DFT results

Within r2SCANh, Be8 Mg7 S16 Tl1 (P-4, No. 81) is found to have a cell volume (Z = 2) of 1182 Å³.
Within OFR2, Au2 W1 (P6/mmm, No. 191) is found to have a volume of the unit cell (Z = 1) of 49.24 Å³.
Within LDA, GeSO3 (P21/m) (remark: doubtful: it relaxed to a cell whose proportions differ from the given one's by over 8%) is found to have a conventional cell volume (Z = 2) of 122.9 Å³.
Er (P63/mmc) was studied in AM05, where its cell volume equals 58.98 Å³ and its number of atoms in the cell equals 2.
FePb2 (Fmmm) was studied in SevenNet-l3i5 (machine-learned potential), where its volume of the conventional unit cell equals 535.6 Å³ and its number of formula units Z equals 8.
Within r2SCAN, KBi2 (Fd-3m) is found to have a unit cell volume (24 atoms) of 863.8 Å³.
Within SevenNet-l3i5 (machine-learned potential), Co1 Fe1 Mn2 (P4/mmm, No. 123) (remark: doubtful: it relaxed to a cell whose proportions differ from the given one's by over 8%) is found to have a unit-cell volume of 42.03 Å³ and a number of formula units Z of 1.
Within r2SCAN+rVV10, Ga1 I4 K1 Na2 (P2/m, No. 10) is found to have a volume of the conventional unit cell of 286.6 Å³ and a number of formula units Z of 1.